Calculated properties

SevenNet-0 (machine-learned potential) predicts that a neutral Al-site vacancy in a sheet of NaAlP2Se6 (40-atom cell, from the pure elements) has a defect formation energy of 2.71 eV. r2SCAN gives ErScO2Se (P2_1/m) (remark: 4f levels left out) an E above hull of 0.0 meV/atom and a theoretical density of 6.40 g/cc. PBEsol+SOC predicts that NbFe2Si (Fm-3m) has a D(E) averaged from about 0.2 eV below to about 0.2 eV above EF of 0.743 states/eV per atom, a maximum site-projected spin moment of 0.571 μB and a maximum absolute local orbital moment of 0.009 μB. r2SCAN+rVV10 gives Pb2PoTe (Fd-3m) a heat of formation of -0.41 eV per atom. r2SCAN predicts that BaCu2GaGe (P4/nmm) has a real part of the dielectric function at 633 nm of -7.9 and an ε2 at 633 nm of 11. r2SCAN with HSE06 band edges gives S vacancy in AgMg2GaS4 (I-42m) an E(2+/0) - E_VBM of 1.23 eV, an E_CBM - E(2+/0) of 2.04 eV, an E(0/-) - E_VBM of 3.06 eV and an E_CBM - E(0/-) of 0.21 eV. r2SCAN gives TiPd5 (Cmmm) an average Bader volume of Ti of 9.4 Å^3 and an average Bader volume of Pd of 15.9 Å^3. r2SCAN+U gives LiCrSi2O6 (P2_1/c) a bulk modulus K of 109 GPa. r2SCAN predicts that SrMg3(P2O7)2 (P21/c) has a Pugh's ratio B/G of 1.60, a longitudinal elastic wave velocity (vl) of 7.18 km/s, a shear-wave speed cs of 4.19 km/s, an average elastic wave velocity vm of 4.65 km/s, a θD of 613 K and a minimal lattice thermal conductivity (k_min) of 1.7 W/m·K. r2SCAN+rVV10 with HSE06 band edges predicts that a Se-site vacancy in MgZnTeSe (R3m) has a spectral width of the emission at T = 300 K (e⁻ capture, initial q = +2) of 0.52 eV. r2SCAN predicts that Sc3GaO6 (Cmc2_1) has an O 2p PDOS per atom integrated over occupied states of 5.0 and an occupied O 2p band center relative to the valence band maximum of -2.05 eV. r2SCAN predicts that LiSr2Fe2N3 (C2/c) has a net spin moment of 0.00 μ_B/atom. HSE06+BSE gives COS (R3m) (at 1 GPa) an Eb (lowest direct exciton) of 3.612 eV and an energy of the first bright exciton of 5.031 eV. r2SCAN+U gives Cr(SO4)F (C2/c) a mean vibrational wavenumber of the Cr sublattice of 321 cm^-1, a mean vibrational wavenumber of the S sublattice of 697 cm^-1, a mean vibrational wavenumber of the O sublattice of 533 cm^-1 and a mean vibrational wavenumber of the F sublattice of 331 cm^-1. PET-OMat-S (machine-learned potential) predicts that Li3NbS2Se2 (Cmm2) (+0.8% biaxial strain in the (100) plane) has a cell volume per atom of 29.9 Å³/atom. r2SCAN predicts that Zn28In (I-43m) has a ⟨q_Bader⟩(Zn) of -0.01 e and a ⟨q_Bader⟩(In) of 0.24 e. r2SCAN gives Sc3Ir4Al (Pmmm) a perceptual lightness L* of 76, a CIELAB red-green coordinate a* of 0.00, a b* value of 10 and a CIE 1976 a,b chroma of 10. PBEsol predicts that InCu2Bi (Pmmn) has a lowest zone-centre optic mode frequency (negative when imaginary) of 37.29 cm^-1. r2SCAN predicts that Zr10CoSb5 (I422) has a Vzz(Co) of 3.90 ×10²¹ V/m², an EFG asymmetry parameter η at the Co site of 0.00, an unsigned quadrupole coupling constant (QCC) of Co of 39.6 MHz and a highest-frequency Co NQR line of 8.50 MHz. HSE06 gives Pt2Pd3 (I4/mmm) (+1% biaxial strain in the (110) plane) a lowest zone-centre optic mode frequency (negative when imaginary) of 58.70 cm^-1. r2SCAN gives Sr2MgCu2Zn (Ibam) a calculated energy band gap of 0.00 eV. BSE on r2SCAN gives (NO)(CO2)(BF4) (P21/m) a nitrogen K-edge XANES linear dichroic signal of 26.34 Mb and a redshift of the first nitrogen K-edge peak from the conduction band onset by the Bethe-Salpeter equation of 8.6 eV. r2SCAN, at 300 K with vibrations predicts that Cr4GaAlC2 (P-6m2) has a phonon-corrected volume V at 300 K from the r2SCAN meta-GGA of 11.46 Å³/atom. r2SCAN gives CaLiYIn (F-43m) (on the lattice of CaLiScIn) a calculated energy band gap of 0.00 eV. r2SCAN+SOC gives holes in Ca2MgAs2 (Cmc21) a Seebeck coefficient at 600 K and a carrier concentration of 1e+18 cm⁻³ of 600 μV K⁻¹, a Seebeck coefficient at 600 K and a carrier concentration of 1e+19 cm⁻³ of 404 μV K⁻¹, a Seebeck coefficient at 600 K and a carrier concentration of 1e+20 cm⁻³ of 220 μV K⁻¹ and a Seebeck coefficient at 600 K and a carrier concentration of 1e+21 cm⁻³ of 92 μV K⁻¹. HSE06 predicts that Tl2UCl6 (P2_1/c) has a calculated lowest direct bandgap of 3.27 eV. r2SCAN+rVV10 predicts that MgGa2Br2Cl6 (P-3) has an effective hole mass parallel to the ab plane of 8.5 m_e and a c-axis hole effective mass of 19 m_e. r2SCAN+U gives AgFeSi2O6 (C2/c) a pressure coefficient of the band gap dE_g/dP of 12.0 meV/GPa, a calculated dE_g/d ln V of -1.58 eV, a calculated change in the smallest direct energy gap per unit volumetric strain of -1.60 eV, a normalized volume derivative of the magnetic moment, (V/M)(dM/dV) of 0.07 and a bulk modulus under hydrostatic loading of 132 GPa. r2SCAN+rVV10 gives CsDyCdTe3 (Cmcm) (at 300 K) a median free path ℓ of the phonons that carry heat of 16 nm, a median group velocity vg of the heat carriers of 1.3 km/s and a thermal-conductivity-weighted median phonon lifetime of 12 ps. r2SCAN+rVV10 gives R-3 CaPtF6(01-12) on P3_121 GaPO4(10-10) a shortest interatomic distance across the interface of 1.90 Å. r2SCAN+rVV10 gives C18H24CuN6O10 (P-1) a N 2p PDOS per atom integrated over occupied states of 3.2, an occupied N 2p band center relative to the valence band maximum of -5.33 eV, a H 1s PDOS per atom integrated over occupied states of 0.5, an occupied H 1s band center relative to the valence band maximum of -6.84 eV, a Cu 3d PDOS per atom integrated over occupied states of 9.2 and an occupied Cu 3d band center relative to the valence band maximum of -2.13 eV. r2SCAN+D3(BJ) gives orthorhombic SiS2 (Ibam) a lowest zone-centre optic mode frequency (negative when imaginary) of 81.12 cm^-1.